Computed values

[DFT-LDA] PdSe2F in No. 20: lowest zone-center optical phonon frequency (negative if imaginary) = 39.81 cm-1
[r²SCAN + SOC] Ag2CdSiTe3S in No. 8 (remark: The undoped crystal's own electrons and holes change the coefficient by 10 μV/K or more up to 10¹⁹ per cm³ at 900 K, and the second set's often at heavier doping and lower temperature too. Those values hang on the gap, and on giving electrons and holes the same relaxation time. r2SCAN usually makes a gap too narrow. HSE06 gives these bands a gap of 1.13 eV): thermoelectric power of the undoped crystal along its lowest-resistivity direction at 600 K = -130 μV K⁻¹, thermoelectric power of the undoped crystal along its lowest-resistivity direction at 900 K = -80 μV K⁻¹, undoped Seebeck coefficient along the second-best conducting direction at 600 K = -486 μV K⁻¹, undoped Seebeck coefficient along the second-best conducting direction at 900 K = -357 μV K⁻¹, Seebeck coefficient α without doping (third most conductive axis, T = 600 K) = -498 μV K⁻¹, Seebeck coefficient α without doping (third most conductive axis, T = 900 K) = -360 μV K⁻¹